Task: estimate the PET-OMAD-S (machine-learned potential) result for monoclinic Mg2BaAs2 [C2/m].
Answer: conventional cell volume (Z = 2) 265.0 Å³

Task: estimate the DFT-r2SCAN result for MgPtIn4 [Cmcm].
Answer: unit cell volume (Z = 4) 545.5 Å³

Task: estimate the GFN1-xTB (tight binding) result for monoclinic Ga2InAlP3As [Pm].
Answer: unit cell volume (8 atoms) 184.2 Å³ and volume per atom 23.02 Å³

Q: What does DFT-PBE give for rock-salt nickel(II) oxide (remark: not the ground state; doubtful)?
A: The unit-cell volume (Z = 4) is 74.83 Å³.

Task: estimate the DFT-r2SCAN result for orthorhombic Hf2CN [Pnnm].
Answer: volume of the unit cell 96.67 Å³ and number of atoms in the cell 8

Q: What does HSE12s give for monoclinic Fe2Zr2Sc2Si3Ge [Cm]?
A: The volume of the conventional unit cell is 321.3 Å³, the number of formula units Z is 2 and the volume per atom is 16.06 Å³.

Task: estimate the DFT-PBEsol result for Si6Ge5C [P1].
Answer: cell volume 485.0 Å³ and number of atoms in the cell 24

Q: What does r2SCAN+rVV10 give for tetragonal SrRbBrCl2 [P4/mbm]?
A: The volume of the conventional unit cell (10 atoms) is 345.5 Å³.

Task: estimate the DFT-r2SCAN result for tetragonal Ag2Mo3Si5 [P4mm].
Answer: cell volume V (Z = 8) 1144 Å³

Task: estimate the MACE-MPA-0 (machine-learned potential) result for MgCdSn2O6 [Cm].
Answer: cell volume V 270.3 Å³, number of formula units Z 2 and volume per atom 13.51 Å³

Q: What does r2SCAN+rVV10 give for orthorhombic GaSr3P3 [Cmce]?
A: The unit cell volume (Z = 8) is 1481 Å³ and the volume per atom is 26.44 Å³.

Task: estimate the DFT-PBEsol result for tetragonal SnMoY [P4/nmm].
Answer: volume of the unit cell (Z = 2) 130.9 Å³